First-principles data

When Mg₃Rh₂PtIn₃ (space group P-62m) is calculated with DFT (r2SCAN), the worst-axis ρ0λ is 17.7 ×10⁻¹⁶ Ω m².

When LaZnIn₅ (space group P4/mmm) is calculated with DFT (r2SCAN), the worst-axis ρ0λ is 16.0 ×10⁻¹⁶ Ω m².

We ran DFT (r2SCAN) on MgZn7Ga12 (space group R-3) and found that its worst-axis ρ0λ is 13.0 ×10⁻¹⁶ Ω m².

When Y₂Rh₂ZnAl (space group Ibam) is calculated with DFT (r2SCAN), the worst-axis ρ0λ is 29.1 ×10⁻¹⁶ Ω m².

We ran DFT (r2SCAN) on La₃YIn (space group Cmcm) and found that its worst-axis ρ0λ is 20.6 ×10⁻¹⁶ Ω m².

When LaRhIr₂Ga₄ (space group R-3m) is calculated with DFT (r2SCAN), the worst-axis ρ0λ is 50.2 ×10⁻¹⁶ Ω m².

When NiCu (space group Pmma) is calculated with DFT (r2SCAN), the worst-axis ρ0λ is 11.8 ×10⁻¹⁶ Ω m².

When PdAu₂Ga₃ (space group Pmc2₁) is calculated with DFT (r2SCAN), the worst-axis ρ0λ is 37.7 ×10⁻¹⁶ Ω m².